formula & space group & system & theory & result \\
\hline
orthorhombic Y₃ScS₆ & Pnnm & - & r2SCAN & electron mass parallel to the c-axis 0.33 mₑ; electron effective mass along the b axis 0.61 mₑ; effective electron mass in the a direction 0.62 mₑ \\
orthorhombic CaAg₂Zn & Cmcm & - & r2SCAN & electric field gradient V_zz at Ca -0.88 ×10²¹ V/m²; Ca quadrupolar asymmetry parameter η_Q 0.55; modulus of the calcium nuclear quadrupole coupling e²Qq/h 0.864 MHz; highest Ca NQR frequency 0.179 MHz; electric field gradient V_zz at Zn 2.79 ×10²¹ V/m²; Zn quadrupolar asymmetry parameter η_Q 0.69 \\
monoclinic GaPON₂ & P2₁ & - & r2SCAN & volume 12.5 A^3/atom \\
Rh2CdHg3 & Cmmm & -1.5% uniaxial strain along [010] & HISS+SOC & N(E) within ~0.2 eV of E_F 0.241 states/eV per atom; strain energy E_s 1.292 meV per atom; uniaxial stress σ (positive in tension) -1.526 GPa \\
zircon-type HfSiO₄ & - & n-type carriers & PBEsol on HSE06 bands & drift mobility μ_d at T = 300 K 6.5 cm²/Vs; weighted mobility μ_w at 300 K 180 cm²/Vs; diffusion coefficient D at 300 K 0.17 cm²/s; transport lifetime τ_tr at 300 K 7.8 fs; acoustic phonon contribution to resistivity (to the nearest 5%) 5; transport effective mass at 300 K 2.1 mₑ \\
Nb2NiPt9 & P4/mmm & - & r2SCAN & unsigned on-site spin magnetic moment (Ni, w/ SOC) 1.07 μ_B \\
orthorhombic Sr₂BN₂F & Pnma & hole carriers & HSE06 + SOC & Seebeck coefficient (1e+18 cm⁻³ doping, 900 K) 678 uV/K; Seebeck coefficient (1e+19 cm⁻³ doping, 900 K) 480 uV/K; Seebeck coefficient (1e+20 cm⁻³ doping, 900 K) 285 uV/K; Seebeck coefficient (1e+21 cm⁻³ doping, 900 K) 111 uV/K \\
monoclinic Ca₃Cu₃Si & C2/m & - & r2SCAN & electric field gradient V_zz at Si 0.58 ×10²¹ V/m²; Si quadrupolar asymmetry parameter η_Q 0.62 \\